DFT results

Ga2PSb (R3m) (+2.4% uniaxial strain along [0001]) was studied in PBEsol, where its electronic DOS in a window of about ±0.2 eV centered on the Fermi energy equals 0.051 states/eV per atom, its strain energy equals 5.193 meV/atom and its uniaxial stress (+ tensile, − compressive) equals 2.841 GPa.
Within r2SCAN, Sr2AuGe (Amm2) (on the lattice of Sr2IrGe) is found to have an electronic DOS in a window of about ±0.2 eV centered on the Fermi energy of 0.623 states/eV per atom, a mean carrier speed at the Fermi energy of 3.768 10⁵ m/s, a Drude ħω_p (rms average over x, y and z) of 3.301 eV and a mean ρ0 × λ over crystal directions of 22.10 10⁻¹⁶ Ω m².
Within PBEsol, PtCrS2 (R-3m) is found to have an electronic DOS in a window of about ±0.2 eV centered on the Fermi energy of 0.735 states/eV per atom, a mean carrier speed at the Fermi energy of 3.071 10⁵ m/s, a spin polarization near the Fermi level of 37.00 %, a Hill shear modulus of 73.19 GPa, an E_Hill of 188.6 GPa and a C11 of 183.9 GPa.
Within HSE06, Ta5C3P2 (R-3m) (uniaxial strain ε = +3% along [0001]) is found to have an electronic DOS in a window of about ±0.2 eV centered on the Fermi energy of 0.220 states/eV per atom.
Within r2SCAN, Co2CuIn2 (I4/mmm) (-1.2% uniaxial strain along [100]) is found to have an electronic DOS in a window of about ±0.2 eV centered on the Fermi energy of 0.631 states/eV per atom, a spin polarization near the Fermi level of -65.96 % and a largest single-site spin moment (m_max) of 1.771 μB.
LiAu7 (I4/mmm) (keeping the Au7Cu lattice) was studied in HSE06 (remark: doubtful), where its electronic DOS in a window of about ±0.2 eV centered on the Fermi energy equals 0.240 states/eV per atom.
Within r2SCAN, Ga5CoY (P4/mmm) (+2.25% (001) biaxial strain) is found to have an electronic DOS in a window of about ±0.2 eV centered on the Fermi energy of 0.266 states/eV per atom, a strain energy of 9.242 meV/atom and an average of the two in-plane principal stresses (tension taken as positive) of 3.988 GPa.
Within SCAN, cubic niobium(IV) carbide ((110) biaxial strain, ε∥ = +1.6%, ε⊥ = 0) is found to have an electronic DOS in a window of about ±0.2 eV centered on the Fermi energy of 0.366 states/eV per atom and a mean carrier speed at the Fermi energy of 8.119 10⁵ m/s.
Within PBEsol, Ga2IrLa5(010) surface (Pbam) (18.1 Å thick) is found to have an electronic DOS in a window of about ±0.2 eV centered on the Fermi energy of 1.131 states/eV per atom.
Within rMS-RPBEl, GaRu3Sc4(10-10) surface (R-3m) (6.5 Å thick) is found to have an electronic DOS in a window of about ±0.2 eV centered on the Fermi energy of 0.649 states/eV per atom.
Within r2SCAN, Al5Rh4Ti (P4/mmm) is found to have an electronic DOS in a window of about ±0.2 eV centered on the Fermi energy of 0.322 states/eV per atom.
Within rev-vdW-DF2, ordered PbGe0.75Sn0.25 (R3m) is found to have an electronic DOS in a window of about ±0.2 eV centered on the Fermi energy of 0.199 states/eV per atom.
AuTa4(010) surface (Fmmm) (9.0 Å thick) was studied in BEEF-vdW, where its electronic DOS in a window of about ±0.2 eV centered on the Fermi energy equals 0.842 states/eV per atom.
Within r2SCAN-L, Nb3Al (triniobium aluminide) (P4/mmm) (under +3% shear between [110] and [001]) is found to have an electronic DOS in a window of about ±0.2 eV centered on the Fermi energy of 0.665 states/eV per atom.
Within WC, Ni2Mo3Ru3 (P4mm) is found to have an electronic DOS in a window of about ±0.2 eV centered on the Fermi energy of 0.768 states/eV per atom.
InZn2N (P63/mmc) (keeping the Mg2InN lattice) was studied in HSE12s, where its electronic DOS in a window of about ±0.2 eV centered on the Fermi energy equals 0.247 states/eV per atom.